Calculated properties

Al<sub>2</sub>O<sub>3</sub>-GeO<sub>2</sub> glass (molar ratio 41.8:58.2) | r²SCAN+rVV10 (remark: a learned potential made the glass) | density ρ 3.774 g cm⁻³ | Young's modulus (Y) 117.135 GPa | average coordination number of the cations 4.556 | bond length averaged over all bonds 1.802 angstrom | formation energy E<sub>f</sub> -2.526 eV per atom
K<sub>2</sub>Cu<sub>3</sub>CoF<sub>12</sub> (space group No. 2) | HSE06 | calculated minimum direct band gap 1.32 eV
TlCdZnCl<sub>5</sub> (space group No. 15) | r²SCAN+rVV10 | average partial charge on thallium by Bader partitioning 0.78 e | average partial charge on cadmium by Bader partitioning 1.24 e | average partial charge on zinc by Bader partitioning 1.19 e | average partial charge on chlorine by Bader partitioning -0.64 e
amorphous Si84Zr16 oxynitride with 57% N | r²SCAN+rVV10 (remark: a learned potential made the glass) | density ρ 3.237 g cm⁻³ | Young's modulus (Y) 153.368 GPa | average coordination number of the cations 4.228 | bond length averaged over all bonds 1.793 angstrom | formation energy E<sub>f</sub> -1.881 eV per atom
film of Ni(001) on β-NaFeO2-structured MgSiN<sub>2</sub>(010) | r²SCAN+rVV10 with HSE06 band edges | n-type SBH 3.10 eV
Ti<sub>2</sub>VCo<sub>3</sub> (space group No. 123) | r2SCAN | average QTAIM atomic volume of Ti 9.7 Å³ | average QTAIM atomic volume of V 10.7 Å³ | average QTAIM atomic volume of Co 15.8 Å³
Pu<sub>5</sub>Pb<sub>4</sub> (space group No. 193) | r2SCAN | N(E<sub>F</sub>) 1.26 per eV per atom
WPt5Zn4 (space group P4/mmm) | PBEsol | density of states within about 0.2 eV of the Fermi energy 0.331 states/eV per atom | G<sub>H</sub> 89.15 GPa | Young's modulus E in the Hill approximation 235.2 GPa | stiffness matrix element C11 394.7 GPa | stiffness matrix element C12 99.41 GPa | stiffness matrix element C13 173.0 GPa